[r²SCAN+rVV10] Rb2PbThSe4 (space group P2/m): F_vib(50 K) = 17 meV/atom, F_vib(100 K) = 9 meV/atom, F_vib(200 K) = -21 meV/atom, F_vib(298 K) = -64 meV/atom, F_vib(600 K) = -238 meV/atom, F_vib(1000 K) = -529 meV/atom
[r²SCAN] tetragonal SrPd2InSi (space group P4/nmm): V/N = 20.6 Å³ per atom
[r²SCAN+rVV10] CsMgSbTe3 (space group Cmc21): energy above hull (E_hull) = 18 meV/atom, E_coh = 2.93 eV atom⁻¹, D_calc = 4.93 g/cc, DFT+SOC formation energy = -0.768 eV atom⁻¹
[r²SCAN+rVV10] monoclinic Cs2HoYSe4 (space group P2/m): mean net atomic charge of Cs from Bader analysis = 0.77 e, mean net atomic charge of Ho from Bader analysis = 1.91 e, mean net atomic charge of Y from Bader analysis = 1.98 e, mean net atomic charge of Se from Bader analysis = -1.36 e
[GGA-PBEsol] orthorhombic Y4Al3Zn3 (space group Amm2): D(E) averaged from about 0.4 eV below to about 0.4 eV above EF = 0.720 states/eV per atom, mixing enthalpy with respect to Cmcm Y2Al3 and Cmcm Y2Zn3 = -10.65 meV/atom
[r²SCAN] monoclinic MnPd3Ga (space group C2/c): C44 = 62.0 GPa, C55 = 35.4 GPa, C66 = 66.4 GPa, C15 = 23.8 GPa, C25 = -26.1 GPa, C35 = 8.9 GPa
[r²SCAN+D4] LiPt2Bi4 (space group R-3m): sliding barrier ΔE_slide = 10.95 meV Å⁻², sliding energy barrier (higher value if there are two interlayer gaps) = 10.95 meV Å⁻²
[r²SCAN] orthorhombic VCrC (space group P2_12_12), (1 0 1) face: E_surf = 2.82 J m⁻²
[r²SCAN+rVV10] monoclinic GaIrSe3 (space group P2_1/m): gallium 4s occupation number per atom = 1.1, occupied Ga 4s band center relative to the valence band maximum = -6.96 eV, gallium 4p occupation number per atom = 1.7, iridium 5d occupation number per atom = 7.7, occupied Ir 5d band center relative to the valence band maximum = -2.55 eV, selenium 4p occupation number per atom = 4.3
[r²SCAN+rVV10] rhombohedral CaHfBi2 (space group R-3m): C11 = 98.3 GPa, C12 = 28.3 GPa, C13 = 41.5 GPa, C33 = 84.8 GPa, C44 = 46.6 GPa, C14 = 18.9 GPa
[r²SCAN+rVV10] monoclinic ordered SnSe0.5Te0.5 (space group Cm): calculated direct band gap = 0.873 eV
[r²SCAN] orthorhombic K2ZnSi (space group Cmcm): shear modulus of elasticity = 9.9 GPa, modulus of elasticity in tension = 25.4 GPa, Poisson's ratio σ = 0.28, D_calc = 2.34 g/cc, bulk modulus B = 19.1 GPa, universal anisotropy index (5G_V/GR + KV/KR − 6) = 2.1
[r²SCAN] rhombohedral La8C3NCl4 (space group R-3m): average QTAIM atomic volume of La = 23.3 Å3, average QTAIM atomic volume of C = 19.4 Å3, average QTAIM atomic volume of N = 16.4 Å3, average QTAIM atomic volume of Cl = 27.7 Å3
[GGA-PBEsol] rhombohedral NbB3 (space group R-3m): min. optical phonon freq. at Γ (imag. as negative) = 225.0 1/cm
[r²SCAN] YRhIn (space group Pnma): volume-normalised absorption cross-section of a small spherical particle in water over 400–700 nm = 15 μm²/μm³, volume-normalised absorption cross-section of a small spherical particle in water over 700–1350 nm = 5.5 μm²/μm³
[HSE] monoclinic KH2PO3S (space group Cm): calculated electronic band gap = 6.00 eV
[r²SCAN+rVV10] monoclinic La4SbSeS2 (space group P2/m): zz component of the Sb electric-field-gradient tensor in its principal axis system = 0.44 ×10²¹ V/m², Sb quadrupolar asymmetry parameter ηQ = 0.50, size of the Sb NMR quadrupolar coupling CQ = 5.79 MHz, frequency of the uppermost Sb NQR line = 1.66 MHz, zz component of the Se electric-field-gradient tensor in its principal axis system = -1.98 ×10²¹ V/m², Se quadrupolar asymmetry parameter ηQ = 0.76
[r²SCAN] rhombohedral AmOF (space group R-3m): fluorine 2p occupation number per atom = 5.5, occupied F 2p band center relative to the valence band maximum = -6.12 eV
[r²SCAN+U+rVV10] trigonal Rb3Cu2MnBr8 (space group P-3m1): Cu 3d contribution to N(EF) in states per eV per Cu atom = 1.15, Mn 3d contribution to N(EF) in states per eV per Mn atom = 0.16, Br 4p contribution to N(EF) in states per eV per Br atom = 0.24
[HSE] Cs2NbCl4F2 (space group C2/m): maximum absolute site-projected moment within Nb spheres = 0.42 Bohr magnetons
[r²SCAN+rVV10] Cs2LiPbBr5 (space group Cmc21): calculated electronic band gap = 3.35 eV
[HSE06 + spin-orbit coupling] tetragonal AgZn2BO4 (space group I-42m), electrons in the conduction band: peak thermoelectric power factor per relaxation time at room temperature = 2.4 ×10¹⁰ W/(m K² s), peak thermoelectric power factor per relaxation time at 600 K = 6.6 ×10¹⁰ W/(m K² s), peak thermoelectric power factor per relaxation time at 900 K = 12 ×10¹⁰ W/(m K² s)
[r²SCAN] triclinic Pb2VO2F5 (space group P-1): high-frequency dielectric constant = 3.66, ionic permittivity = 21.4, optical index n = 1.91, n_max − n_min = 0.143, sub-bandgap reflectance = 0.098, electronic contribution to the polarizability = 16.2 Å³ per formula unit
[r²SCAN] tetragonal Nb8Zn (space group I4/mmm) (remark: metallic, and in good metals electrons carry most of the heat): ratio of bulk modulus to shear modulus = 7.23, P-wave velocity VP = 4.87 km/s, transverse wave speed cT = 1.66 km/s, vm = 1.89 km/s, ΘD = 216 K, minimum lattice thermal conductivity κ_min = 0.67 W m-1 K-1